Crystal & Symmetry & Theory & Result \\
\hline
NiRh3Ga2 & P4/mmm & r2SCAN & ε$_{2}$ at 0.5 eV excluding the intraband (Drude) term 29; ε$_{2}$ at 0.75 eV excluding the intraband (Drude) term 25; ε$_{2}$ at 1 eV excluding the intraband (Drude) term 29; ε$_{2}$ at 1.25 eV excluding the intraband (Drude) term 25; ε$_{2}$ at 1.5 eV excluding the intraband (Drude) term 28; ε$_{2}$ at 2 eV excluding the intraband (Drude) term 30 \\
SrPd$_{3}$P & Cm & r2SCAN & ε$_{2}$ at 3 eV excluding the intraband (Drude) term 10; ε$_{2}$ at 5 eV excluding the intraband (Drude) term 4.2 \\
TiPd4Al & C2/m & r2SCAN & ε$_{2}$ at 3 eV excluding the intraband (Drude) term 17; ε$_{2}$ at 5 eV excluding the intraband (Drude) term 6.9 \\
YMgIn2 & P4/mmm & r2SCAN & ε$_{2}$ at 3 eV excluding the intraband (Drude) term 9.8; ε$_{2}$ at 5 eV excluding the intraband (Drude) term 7.9 \\
AgSn$_{2}$Sb & R$\bar{3}$m & r²SCAN+rVV10 & ε$_{2}$ at 3 eV excluding the intraband (Drude) term 7.5; ε$_{2}$ at 5 eV excluding the intraband (Drude) term 2.6 \\
Sn$_{4}$Sb$_{2}$P & R$\bar{3}$m & r²SCAN+rVV10 & ε$_{2}$ at 3 eV excluding the intraband (Drude) term 9.9; ε$_{2}$ at 5 eV excluding the intraband (Drude) term 4.9 \\
BaTa$_{5}$O$_{8}$ & P4/m & r2SCAN & ε$_{2}$ at 0.5 eV excluding the intraband (Drude) term 5.7; ε$_{2}$ at 0.75 eV excluding the intraband (Drude) term 2.8; ε$_{2}$ at 1 eV excluding the intraband (Drude) term 2.8; ε$_{2}$ at 1.25 eV excluding the intraband (Drude) term 3.1; ε$_{2}$ at 1.5 eV excluding the intraband (Drude) term 3.3; ε$_{2}$ at 2 eV excluding the intraband (Drude) term 7.6 \\
AuIn$_{4}$ & Ccce & r2SCAN & ε$_{2}$ at 0.5 eV excluding the intraband (Drude) term 140; ε$_{2}$ at 0.75 eV excluding the intraband (Drude) term 88; ε$_{2}$ at 1 eV excluding the intraband (Drude) term 58; ε$_{2}$ at 1.25 eV excluding the intraband (Drude) term 44; ε$_{2}$ at 1.5 eV excluding the intraband (Drude) term 43; ε$_{2}$ at 2 eV excluding the intraband (Drude) term 22 \\
SrNi$_{2}$Ge$_{2}$ & P4/nmm & r2SCAN & ε$_{2}$ at 0.5 eV excluding the intraband (Drude) term 65; ε$_{2}$ at 0.75 eV excluding the intraband (Drude) term 57; ε$_{2}$ at 1 eV excluding the intraband (Drude) term 34; ε$_{2}$ at 1.25 eV excluding the intraband (Drude) term 24; ε$_{2}$ at 1.5 eV excluding the intraband (Drude) term 15; ε$_{2}$ at 2 eV excluding the intraband (Drude) term 9.6 \\
MnNi$_{9}$Si$_{2}$ & P4/mmm & r2SCAN & ε$_{2}$ at 0.5 eV excluding the intraband (Drude) term 73; ε$_{2}$ at 0.75 eV excluding the intraband (Drude) term 69; ε$_{2}$ at 1 eV excluding the intraband (Drude) term 52; ε$_{2}$ at 1.25 eV excluding the intraband (Drude) term 42; ε$_{2}$ at 1.5 eV excluding the intraband (Drude) term 38; ε$_{2}$ at 2 eV excluding the intraband (Drude) term 27 \\
Sc$_{3}$VO & P4/mmm & r2SCAN & ε$_{2}$ at 0.5 eV excluding the intraband (Drude) term 33; ε$_{2}$ at 0.75 eV excluding the intraband (Drude) term 25; ε$_{2}$ at 1 eV excluding the intraband (Drude) term 19; ε$_{2}$ at 1.25 eV excluding the intraband (Drude) term 18; ε$_{2}$ at 1.5 eV excluding the intraband (Drude) term 17; ε$_{2}$ at 2 eV excluding the intraband (Drude) term 15 \\
Sr$_{2}$AuSi & P2$_{1}$/m & r2SCAN & ε$_{2}$ at 3 eV excluding the intraband (Drude) term 8.2; ε$_{2}$ at 5 eV excluding the intraband (Drude) term 4.6 \\